Calculated properties

According to dielectric-dependent PBE0, a film of a-Mg<sub>0.9</sub>Ge<sub>0.1</sub>O<sub>0.67</sub>N<sub>0.29</sub> on Si (remark: a learned potential made the glass; this method failed its lab check) has a theoretical insulator band gap of 3.728 eV. At the dielectric-dependent PBE0 level, a film of a-Al<sub>0.7</sub>Sc<sub>0.3</sub>O<sub>1.5</sub> on 4H-SiC (remark: a learned potential made the glass) shows a theoretical insulator band gap of 6.78 eV. At the dielectric-dependent PBE0 level, amorphous Ga1O1.29N0.14 on GaAs (remark: a learned potential made the glass; this method failed its lab check) shows a theoretical insulator band gap of 4.288 eV. According to dielectric-dependent PBE0, a film of a-NdScO<sub>3</sub> on Si (remark: a learned potential made the glass; this method failed its lab check; 4f levels left out) has a theoretical insulator band gap of 5.361 eV. According to dielectric-dependent PBE0, a film of a-AlO<sub>0.6</sub>N<sub>0.6</sub> on GaN (remark: a learned potential made the glass) has a theoretical insulator band gap of 4.70 eV. At the dielectric-dependent PBE0 level, a film of a-Mg<sub>0.7</sub>Al<sub>0.3</sub>O<sub>1.15</sub> on Ge (remark: a learned potential made the glass; this method failed its lab check) shows a theoretical insulator band gap of 6.148 eV. At the dielectric-dependent PBE0 level, a film of a-Ta<sub>0.6</sub>Ti<sub>0.4</sub>O<sub>2.3</sub> on 4H-SiC (remark: a learned potential made the glass) shows a theoretical insulator band gap of 5.302 eV. According to dielectric-dependent PBE0, a film of a-Lu<sub>2</sub>O<sub>3</sub> on InGaSb<sub>2</sub> (remark: a learned potential made the glass; this method failed its lab check) has a theoretical insulator band gap of 5.494 eV. At the dielectric-dependent PBE0 level, a film of a-Si<sub>0.8</sub>Ti<sub>0.2</sub>O<sub>2</sub> on Ge (remark: a learned potential made the glass; this method failed its lab check) shows a theoretical insulator band gap of 7.758 eV. At the dielectric-dependent PBE0 level, a film of a-La<sub>0.8</sub>Mg<sub>0.2</sub>O<sub>1.02</sub>N<sub>0.25</sub> on GaN (remark: a learned potential made the glass) shows a theoretical insulator band gap of 3.453 eV. At the dielectric-dependent PBE0 level, a film of a-Al<sub>0.6</sub>Zr<sub>0.4</sub>O<sub>1.7</sub> on InAlAs<sub>2</sub> (remark: a learned potential made the glass; this method failed its lab check) shows a theoretical insulator band gap of 6.637 eV. According to dielectric-dependent PBE0, amorphous Sc2O3 on 4H-SiC (remark: a learned potential made the glass) has a theoretical insulator band gap of 5.78 eV.